Simulation summary

[r2SCAN+rVV10] ZrScBa2Se6 (No. 225): plasma frequency = 2.29 eV, Fermi-surface rms average of vF = 4.00 ×10⁵ m/s, ρλ = 37.7 ×10⁻¹⁶ Ω m²
[DFT-r2SCAN] BiRuMg (No. 129): plasma frequency = 3.48 eV, Fermi-surface rms average of vF = 4.00 ×10⁵ m/s, ρλ = 17.2 ×10⁻¹⁶ Ω m², minimum unscreened plasma frequency = 2.61 eV, maximum plasma frequency = 3.84 eV, ρλ product along the best axis = 14.9 ×10⁻¹⁶ Ω m²
[DFT-r2SCAN] Sn2Ti (No. 70): plasma frequency = 3.25 eV, Fermi-surface rms average of vF = 3.65 ×10⁵ m/s, ρλ = 18.9 ×10⁻¹⁶ Ω m², minimum unscreened plasma frequency = 2.50 eV, maximum plasma frequency = 3.70 eV, ρλ product along the best axis = 14.1 ×10⁻¹⁶ Ω m²
[DFT-r2SCAN] MoTa6 (No. 166): plasma frequency = 6.42 eV, Fermi-surface rms average of vF = 5.08 ×10⁵ m/s, ρλ = 6.61 ×10⁻¹⁶ Ω m², minimum unscreened plasma frequency = 6.25 eV, maximum plasma frequency = 6.51 eV, ρλ product along the best axis = 6.23 ×10⁻¹⁶ Ω m²
[DFT-r2SCAN] GaFe14Mn (No. 65): plasma frequency = 4.55 eV, Fermi-surface rms average of vF = 3.59 ×10⁵ m/s, ρλ = 11.6 ×10⁻¹⁶ Ω m², minimum unscreened plasma frequency = 4.38 eV, maximum plasma frequency = 4.83 eV, ρλ product along the best axis = 9.26 ×10⁻¹⁶ Ω m²
[DFT-r2SCAN] AlMo2Si3 (No. 99): plasma frequency = 3.18 eV, Fermi-surface rms average of vF = 3.52 ×10⁵ m/s, ρλ = 18.0 ×10⁻¹⁶ Ω m², minimum unscreened plasma frequency = 2.05 eV, maximum plasma frequency = 3.62 eV, ρλ product along the best axis = 14.3 ×10⁻¹⁶ Ω m²
[DFT-r2SCAN] PdRu2Ta (No. 123): plasma frequency = 6.06 eV, Fermi-surface rms average of vF = 5.49 ×10⁵ m/s, ρλ = 8.08 ×10⁻¹⁶ Ω m², minimum unscreened plasma frequency = 5.55 eV, maximum plasma frequency = 6.30 eV, ρλ product along the best axis = 7.47 ×10⁻¹⁶ Ω m²
[DFT-r2SCAN] ZnMg3Ca3 (No. 11): plasma frequency = 3.27 eV, Fermi-surface rms average of vF = 4.66 ×10⁵ m/s, ρλ = 22.9 ×10⁻¹⁶ Ω m², minimum unscreened plasma frequency = 2.48 eV, maximum plasma frequency = 4.31 eV, ρλ product along the best axis = 14.0 ×10⁻¹⁶ Ω m²
[DFT-r2SCAN] Cu2Y6C (No. 14): plasma frequency = 1.49 eV, Fermi-surface rms average of vF = 1.43 ×10⁵ m/s, ρλ = 34.4 ×10⁻¹⁶ Ω m², minimum unscreened plasma frequency = 1.25 eV, maximum plasma frequency = 1.80 eV, ρλ product along the best axis = 24.2 ×10⁻¹⁶ Ω m²
[r2SCAN+rVV10] Ag2As2Se5 (No. 12): plasma frequency = 1.92 eV, Fermi-surface rms average of vF = 3.15 ×10⁵ m/s, ρλ = 46.8 ×10⁻¹⁶ Ω m², minimum unscreened plasma frequency = 0.78 eV, maximum plasma frequency = 2.97 eV, ρλ product along the best axis = 22.4 ×10⁻¹⁶ Ω m²
[DFT-r2SCAN] Ni12Li2P7 (No. 174): plasma frequency = 2.71 eV, Fermi-surface rms average of vF = 2.52 ×10⁵ m/s, ρλ = 19.1 ×10⁻¹⁶ Ω m², minimum unscreened plasma frequency = 2.26 eV, maximum plasma frequency = 3.44 eV, ρλ product along the best axis = 12.3 ×10⁻¹⁶ Ω m²
[r2SCAN+U] AgCuF4 (I4/mcm): plasma frequency = 1.32 eV, Fermi-surface rms average of vF = 1.14 ×10⁵ m/s, ρλ = 35.5 ×10⁻¹⁶ Ω m², minimum unscreened plasma frequency = 1.24 eV, maximum plasma frequency = 1.46 eV, ρλ product along the best axis = 31.1 ×10⁻¹⁶ Ω m²
[DFT-r2SCAN] SnGa5Ca5 (No. 187): plasma frequency = 2.66 eV, Fermi-surface rms average of vF = 4.29 ×10⁵ m/s, ρλ = 31.6 ×10⁻¹⁶ Ω m², minimum unscreened plasma frequency = 2.44 eV, maximum plasma frequency = 2.76 eV, ρλ product along the best axis = 28.8 ×10⁻¹⁶ Ω m²
[DFT-r2SCAN] Ir2Co3 (No. 13): plasma frequency = 2.46 eV, Fermi-surface rms average of vF = 1.83 ×10⁵ m/s, ρλ = 17.1 ×10⁻¹⁶ Ω m², minimum unscreened plasma frequency = 2.23 eV, maximum plasma frequency = 2.81 eV, ρλ product along the best axis = 14.7 ×10⁻¹⁶ Ω m²
[DFT-r2SCAN] IrCo2 (No. 8): plasma frequency = 4.86 eV, Fermi-surface rms average of vF = 3.76 ×10⁵ m/s, ρλ = 9.06 ×10⁻¹⁶ Ω m², minimum unscreened plasma frequency = 4.21 eV, maximum plasma frequency = 5.58 eV, ρλ product along the best axis = 7.70 ×10⁻¹⁶ Ω m²
[DFT-r2SCAN] Al11CrCa (No. 12): plasma frequency = 3.74 eV, Fermi-surface rms average of vF = 5.03 ×10⁵ m/s, ρλ = 19.3 ×10⁻¹⁶ Ω m², minimum unscreened plasma frequency = 2.89 eV, maximum plasma frequency = 4.47 eV, ρλ product along the best axis = 14.7 ×10⁻¹⁶ Ω m²